{"compound": "CsCl-type TmAu", "space_group": "Pm-3m", "method": "r²SCAN", "ρ_calc [g/cm3]": 13.92, "DOS at EF [per eV per atom]": 0.46}
{"compound": "LiScSe2", "space_group": "R-3m", "method": "r²SCAN", "conduction-band effective mass [m_0]": 0.61}
{"compound": "cubic perovskite BaMoO3", "space_group": "Pm-3m", "system": "-3% uniaxial strain along [111], other dimensions held", "method": "PET-OMAD-S (machine-learned potential)", "frequency of the lowest Γ-point optical mode (negative values denote imaginary frequencies) [cm⁻¹]": 139.7}
{"compound": "ZrPtGe", "space_group": "F-43m", "method": "DFT-LDA", "frequency of the lowest Γ-point optical mode (negative values denote imaginary frequencies) [cm⁻¹]": 184.4}